With r2SCAN, we obtain for Al₂CuPt₃Ru (I4mm) a volume of the unit cell (14 atoms) of 200.7 Å³.

With r2SCAN, we obtain for Eu₂Mo₄O₁₅ (P1̄) a volume of the unit cell (63 atoms) of 968.3 Å³.

Calculations on CuSn2As3 (Cc) with r2SCAN yield a unit cell volume of 613.7 Å³ and a number of formula units Z of 4.

With PBEsol, we obtain for BaK₂MgP₂ (P4̄m2) a unit cell volume of 189.3 Å³, a number of formula units Z of 1 and a volume per atom of 31.55 Å³.

Calculations on CaHF (Pmmn) with r2SCAN yield a unit cell volume (Z = 2) of 80.56 Å³.

Calculations on IrO₆Sn₂ (P2₁/c) with r²SCAN+rVV10 yield a unit cell volume (Z = 2) of 207.7 Å³.

Calculations on Ti3Ni4 (I4/mmm) with PET-OMat-S (machine-learned potential) yield a conventional cell volume of 183.5 Å³ and a number of atoms in the cell of 14.

With HISS, we obtain for tetrataenite (FeNi) (remark: doubtful: the cell isn't fully relaxed) a volume of the unit cell (2 atoms) of 24.81 Å³.

With HISS, we obtain for HfO₆Sb₂Sr (R3) (remark: doubtful) a volume of the unit cell (hexagonal axes) of 545.7 Å³ and a number of formula units Z of 3.

Calculations on AlIn₂P₃ (I4̄m2) with HSE06 yield a conventional cell volume (Z = 2) of 285.7 Å³ and a volume per atom of 23.81 Å³.

With r2SCAN, we obtain for CoPd₄Rh (C2/m) a cell volume of 343.0 Å³ and a number of atoms in the cell of 24.

Calculations on BaSnAs2 (I4/mcm) with r²SCAN+rVV10 yield a unit-cell volume of 449.8 Å³, a number of formula units Z of 4 and a volume per atom of 28.11 Å³.